Simulation summary

UCo2Ge2 (I4/mmm), (001) biaxial strain, ε = +0.8% / GGA-PBEsol / strain normal to the (001) plane: -0.994 %
La2P (I4/mmm), (001) biaxial strain, ε = -2.25% / r²SCAN / strain normal to the (001) plane: 1.353 %
HfNi2Al5 (I4/mmm), -1.5% biaxial strain in the (001) plane / r²SCAN / strain normal to the (001) plane: 1.098 %
HfTiIr4Zn2 (I-4m2), (001) biaxial strain, ε = +0.8% / r²SCAN / strain normal to the (001) plane: -1.103 %
chalcopyrite AgAlSe2 (I-42d), -1% biaxial strain in the (001) plane / HSE / strain normal to the (001) plane: 1.405 %
Ca2Ti2As2OCl2 (I4/mmm), (001) biaxial strain, ε = -1.5% / GGA-PBEsol / strain normal to the (001) plane: 1.066 %
ZrTiSi (I4/mmm), +2.4% biaxial strain in the (001) plane / r²SCAN / strain normal to the (001) plane: -1.276 %
CuAlTe2 (I-42d), +3% biaxial strain in the (001) plane / HSE / strain normal to the (001) plane: -3.310 %